ZnS in P3m1, Li on Zn's site, site 1b at 1/3 2/3 0.13; DD-RSH-CAM (remark: further charges may be stable); ε(+/0) − E_v: 0.37 eV; E_c − ε(+/0): 3.72 eV; ε(0/-) − E_v: 0.60 eV; E_c − ε(0/-): 3.50 eV; vs experiment: ZnS (phase not stated): defect level above the valence band 150 meV, or 0.15 eV (for Li, acceptor)
rock salt neodymium(III) nitride; HSE06 hybrid DFT; undoped Seebeck coefficient at 300 K: -408 μV K⁻¹; undoped Seebeck coefficient at 600 K: -187 μV K⁻¹; undoped Seebeck coefficient at 900 K: -106 μV K⁻¹
Fe1 Li1 O6 Sn1 Zr1 in R3; G0W0+BSE (remark: not the ground state); lowest direct exciton binding energy: 0.968 eV; lowest optically allowed excitonic transition energy: 3.441 eV; refractive index at λ = 589 nm from the Bethe–Salpeter equation: 2.140
strontium calcium phosphide Sr8CaP6 in R-3; HSE06 + SOC; intrinsic carrier density at 600 K: 3.2e+14 per cm³; intrinsic carrier density at 900 K: 3.4e+16 per cm³
intermetallic MnFe2Al4 in R-3m, at 5 GPa; PBEsol+SOC (remark: doubtful); density of electronic states g(E) within roughly 0.4 eV on either side of the Fermi level: 0.438 states/eV per atom; maximum site-projected spin moment: 2.741 μB; maximum absolute local orbital moment: 0.033 μB
ZrTaV4 in Pmma, 2 + 2 superlattice; DFT (PBEsol); V/N: 15 A^3/atom
B8 O1 in Cm, at a temperature of 300 K; r2SCAN meta-GGA; median mean free path Λ of thermal energy carriers: 410 nm; median phonon group velocity (heat-carrying modes): 8.2 km s⁻¹; median relaxation time τ of the heat carriers: 45 ps
(101)-oriented intermetallic CaMgPb surface in Pnma; r2SCAN meta-GGA; E_surf: 0.7 J m⁻²